Within r²SCAN+rVV10, K3O (space group No. 193) is found to have a volume of the unit cell of 366.8 Å³ and a number of formula units Z of 2.

Ti2ZrRuN4 (space group No. 187) was studied in HSE03, where its unit cell volume (8 atoms) equals 82.72 Å³.

hcp Ir (space group P63/mmc) was studied in GFN1-xTB (tight binding), where its unit cell volume equals 30.81 Å³ and its number of atoms in the cell equals 2.

spinel CdIn2S4 was studied in vdW-DF3-opt2, where its volume of the conventional unit cell (Z = 8) equals 1303 Å³ and its volume per atom equals 23.27 Å³.

Al2Ga2GeSb2Te (space group No. 5) was studied in PBEsol, where its conventional cell volume (16 atoms) equals 442.9 Å³.

ZrGeO4 (space group No. 115) was studied in rigid-ion Morse (force field), where its unit cell volume (6 atoms) equals 65.38 Å³.

Within CHGNet 0.3.0 (machine-learned potential), Ta4NbN5 (space group No. 38) is found to have a unit cell volume (20 atoms) of 219.0 Å³.

Within r2SCAN, LaMnNi3Cu (space group No. 194) is found to have a unit cell volume (Z = 2) of 180.2 Å³.

Within MACE-MPA-0 (machine-learned potential), WVN2 (space group P-6m2) is found to have a unit-cell volume of 37.37 Å³ and a number of atoms in the cell of 4.

Within PBE0, mixed-valence perovskite CsAuCl3 is found to have a unit cell volume of 658.2 Å³ and a number of formula units Z of 4.

MgAgAu (space group No. 44) was studied in r2SCAN, where its volume of the unit cell equals 105.4 Å³, its number of formula units Z equals 2 and its volume per atom equals 17.57 Å³.

Mg5Se4S (space group No. 71) was studied in HSE06, where its unit-cell volume equals 397.0 Å³ and its number of formula units Z equals 2.

Within rev-vdW-DF2, Zr2CN (space group No. 166) is found to have a unit cell volume (hexagonal axes, 12 atoms) of 149.6 Å³.

Within PBEsol, beta-GaN is found to have a unit-cell volume (8 atoms) of 90.91 Å³.

PdTe2 (space group No. 164) was studied in PBE, where its conventional cell volume (Z = 1) equals 76.21 Å³.

PtAl (space group R-3m) was studied in r2SCAN, where its unit cell volume (hexagonal axes) equals 88.72 Å³ and its number of formula units Z equals 3.

Within r2SCAN, Fe9Rh7 (space group No. 221) is found to have a conventional cell volume (Z = 1) of 211.7 Å³.

Cs3Na2In3Br12 (space group No. 115) was studied in r2SCAN, where its unit-cell volume equals 687.0 Å³ and its number of formula units Z equals 1.

TaWCo6 (space group P4/mmm) was studied in PBEsol, where its cell volume (Z = 1) equals 90.82 Å³.

Within PBE+D3(BJ), 2H-SnS2 (space group P-3m1) is found to have a unit-cell volume (3 atoms) of 67.70 Å³.

Within rMS-RPBEl, MoRuCo4 (space group No. 216) (remark: doubtful) is found to have a unit-cell volume of 285.8 Å³ and a number of formula units Z of 4.

Ti3NbMn3 (space group No. 187) was studied in r2SCAN, where its cell volume V equals 106.5 Å³ and its number of formula units Z equals 1.

Within rigid-ion Morse (force field), Sn3GeO8 (space group No. 121) is found to have a unit-cell volume (24 atoms) of 269.6 Å³ and a volume per atom of 11.23 Å³.

BaCu4S3 (space group No. 63) was studied in r2SCAN, where its unit cell volume equals 554.9 Å³, its number of formula units Z equals 4 and its volume per atom equals 17.34 Å³.

Within PBE, Ti4NiAl11 (space group No. 99) is found to have a volume of the conventional unit cell of 247.7 Å³ and a number of atoms in the cell of 16.

Sr2Hg4AlInSi2 (space group C2) was studied in HSE06, where its unit cell volume equals 482.1 Å³ and its number of atoms in the cell equals 20.

CsSn2Br5 (space group No. 140) was studied in PBEsol, where its volume of the unit cell equals 1059 Å³ and its number of formula units Z equals 4.

Within r2SCAN, TiSiO4 (space group No. 109) is found to have a cell volume V (Z = 4) of 218.5 Å³ and a volume per atom of 9.105 Å³.

cubic diamond (C) was studied in PBEsol, where its unit cell volume (8 atoms) equals 44.88 Å³.

Within r²SCAN+D3(BJ), BaSrZn2O2S2 (space group Amm2) is found to have a cell volume V (16 atoms) of 291.8 Å³.

Within SevenNet-0 (machine-learned potential), BaBiO2I (space group No. 63) is found to have a unit cell volume (Z = 4) of 531.7 Å³.

Within vdW-DF2, RhPt3O8 (space group No. 10) is found to have a conventional cell volume of 141.1 Å³ and a number of atoms in the cell of 12.